{"formula": "HfNbZn", "sg": "Amm2", "xc": "r²SCAN", "450 nm reflectance [%]": 55, "550 nm reflectance [%]": 53, "633 nm reflectance [%]": 54, "650 nm reflectance [%]": 54}
{"formula": "MnCu6Au12", "sg": "R-3", "xc": "r²SCAN", "total DOS at the Fermi energy calculated with SOC [per eV per atom]": 0.27}
{"formula": "W2Co3Cu", "sg": "R-3m", "xc": "GGA-PBEsol", "magnetic moment [Bohr magnetons per atom]": 0.22}
{"formula": "stannite copper cadmium germanium sulfide", "xc": "HSE06 with spin–orbit coupling", "thermoelectric power of the undoped crystal at 900 K [μV/K]": -520}
{"formula": "PdMgSn", "sg": "F-43m", "xc": "PET-OMAD-S (machine-learned potential)", "wavenumber of the lowest-lying optical phonon at the Brillouin zone centre (negative if imaginary) [cm⁻¹]": 151.0}
{"formula": "KGa2W6N9", "sg": "P-6", "xc": "r²SCAN", "theoretical density [g/cm^3]": 10.66, "cohesive energy E_c [eV/atom]": 5.86, "density of states at the Fermi level [per eV per atom]": 0.167}
{"formula": "Sr6SeS5", "sg": "C2/m", "case": "holes", "xc": "HSE06 with spin–orbit coupling", "Seebeck coefficient S at T = 600 K and doping concentration 1e+18 cm⁻³ [μV/K]": 633, "Seebeck coefficient S at T = 600 K and doping concentration 1e+19 cm⁻³ [μV/K]": 435, "Seebeck coefficient S at T = 600 K and doping concentration 1e+20 cm⁻³ [μV/K]": 246, "Seebeck coefficient S at T = 600 K and doping concentration 1e+21 cm⁻³ [μV/K]": 106}
{"formula": "Ba2PtH6", "sg": "Cmce", "xc": "r²SCAN", "electron effective mass along the c axis [m0]": 0.31, "effective mass of electrons along the crystallographic b axis [m0]": 0.50, "effective mass of electrons along the crystallographic a axis [m0]": 0.85}
{"formula": "ScAgGa", "sg": "P-6m2", "case": "under uniaxial strain of +1.5% in the [1-100] direction, other dimensions fixed", "xc": "GGA-PBEsol", "wavenumber of the lowest-lying optical phonon at the Brillouin zone centre (negative if imaginary) [cm⁻¹]": 93.14}
{"formula": "Tl3Ho3US8", "sg": "R-3m", "xc": "r²SCAN+rVV10 shifted to the HSE06 gap", "RI (long-wavelength limit)": 2.36, "optical dielectric constant": 5.55, "refractive index n (λ = 589 nm)": 2.47, "optical anisotropy Δn in the long-wavelength limit": 0.013, "birefringence value (Δn) at λ = 589 nm": 0.048, "direct absorption edge (α = 1 μm⁻¹) [eV]": 2.40}
{"formula": "ScBO3(10-14)/Li2ZrF6(10-10) junction", "xc": "r²SCAN+rVV10 with HSE06 band edges", "hole barrier from the film into the substrate [eV]": 3.22, "electron barrier from the substrate into the film [eV]": 0.55}
{"formula": "TiFe4In", "sg": "F-43m", "xc": "PET-OMat-S (machine-learned potential)", "longitudinal sound velocity v_l (polycrystalline) [km/s]": 5.096, "v_t (polycrystal) [km/s]": 3.130, "elastic Debye temperature θ_D [K]": 432.3}
{"formula": "HfZn2Ge", "sg": "P4/mmm", "xc": "r²SCAN", "bare intraband plasma frequency ħω_p [eV]": 6.59, "lowest unscreened intraband plasma energy over electric-field directions [eV]": 6.16, "lowest plasmon excitation energy [eV]": 16.35, "solar absorptance α_s (opaque) [%]": 39, "T_lum (film thickness 10 nm) [%]": 18, "spectral width of the hyperbolic regime [eV]": 0.00}
{"formula": "alpha-gallium oxide hydroxide", "sg": "Pnma", "xc": "r²SCAN", "principal EFG component V_zz at the Ga site [×10²¹ V/m²]": 2.47, "asymmetry parameter η of the Ga EFG tensor": 0.86, "abs(C_Q) for Ga [MHz]": 10.2, "Ga NQR frequency ν_NQR (highest line) [MHz]": 5.70, "principal EFG component V_zz at the H site [×10²¹ V/m²]": 2.81, "asymmetry parameter η of the H EFG tensor": 0.02}
{"formula": "Mg2Sn2Se3Te", "sg": "Cm", "case": "-3% biaxial strain in the (100) plane, other dimensions held", "xc": "r²SCAN", "average nearest-neighbor distance ⟨d_NN⟩ [Å]": 2.795, "shortest bond length from Sn to its first coordination sphere [Å]": 2.893, "largest Sn–ligand distance in the first coordination shell [Å]": 3.077}
{"formula": "TiSn4S5Se5", "sg": "Cm", "xc": "HSE06+D3(BJ)", "effective mass of electrons [m0]": 1.55}
{"formula": "MnP-type palladium monosilicide", "sg": "Pnma", "case": "-2.4% [001] uniaxial strain", "xc": "HSE", "wavenumber of the lowest-lying optical phonon at the Brillouin zone centre (negative if imaginary) [cm⁻¹]": 91.22}
{"formula": "Sc2SeSBr2", "sg": "Pmm2", "xc": "r²SCAN+rVV10", "Sc–S nearest-neighbor distance [Å]": 2.58, "Sc–Se nearest-neighbor distance [Å]": 2.62, "Sc–Br nearest-neighbor distance [Å]": 2.64}
{"formula": "La2AuO2", "sg": "I4/mmm", "xc": "r²SCAN", "bulk modulus [GPa]": 70}
{"formula": "Cs2Hg5", "sg": "C2/m", "xc": "r²SCAN", "interband imaginary permittivity ε″ at 3 eV": 6.8, "interband imaginary permittivity ε″ at 5 eV": 3.2}
{"formula": "Fe5Pt4Ni", "sg": "P4/mmm", "case": "+0.75% uniaxial strain along [001]", "xc": "HSE", "magnetic moment [Bohr magnetons per atom]": 1.92}
{"formula": "C11H9N3O2S", "sg": "P21", "xc": "r²SCAN+rVV10", "V/N [Å³ per atom]": 10.6}
{"formula": "ordered Ba0.5Ca0.5AgAs", "sg": "P-3m1", "case": "-1% isotropic strain within the (11-20) plane", "xc": "revPBE0+SOC", "V/N [Å³ per atom]": 25.2}
{"formula": "C21H15FO2S", "sg": "P21", "xc": "r²SCAN+rVV10", "Bader partial charge averaged over C sites [e]": 0.03, "Bader partial charge averaged over H sites [e]": 0.07, "Bader partial charge averaged over O sites [e]": -1.24, "Bader partial charge averaged over S sites [e]": 1.38, "Bader partial charge averaged over F sites [e]": -0.70}
{"formula": "Mn2Ir5ZnB2", "sg": "P4/mbm", "xc": "r²SCAN", "Mn-site μ_spin magnitude (incl. SOC) [Bohr magnetons]": 3.99}
{"formula": "Ba3FeTa2O9", "sg": "C2/m", "xc": "HSE", "computed direct gap E_g^dir [eV]": 2.63, "computed E_g (with SOC) [eV]": 2.34}
{"formula": "Na4Sc3RuO8", "sg": "R-3m", "xc": "r²SCAN", "maximum spin moment within an atomic sphere [Bohr magnetons]": 0.66}
{"formula": "SrV2O6", "sg": "C2/c", "xc": "r²SCAN", "mean force-constant self-term for Sr [N/m]": 113, "mean force-constant self-term for V [N/m]": 788, "mean force-constant self-term for O [N/m]": 255}
{"formula": "Rb6CrF12", "sg": "P-1", "xc": "r²SCAN", "site-resolved magnetic moment (Cr) [Bohr magnetons]": 1.60}
{"formula": "hafnium carbodiimide (Hf(CN2)2)", "sg": "Pbcn", "xc": "r²SCAN", "elastic shear modulus [GPa]": 20, "Young's modulus E [GPa]": 54}
{"formula": "tetragonal perovskite strontium tin oxide", "case": "+3% isotropic strain within the (001) plane", "xc": "HSE", "effective mass of electrons [m0]": 0.27}
{"formula": "Ni12ZnSb3", "sg": "P4/mmm", "xc": "r²SCAN", "n(Ni 3d) per atom summed over filled states": 8.9, "nickel 3d band centre (filled states only, Fermi level at zero) [eV]": -2.04, "n(Zn 3d) per atom summed over filled states": 10, "zinc 3d band centre (filled states only, Fermi level at zero) [eV]": -7.35, "n(Sb 5s) per atom summed over filled states": 1.6, "antimony 5s band centre (filled states only, Fermi level at zero) [eV]": -11.10}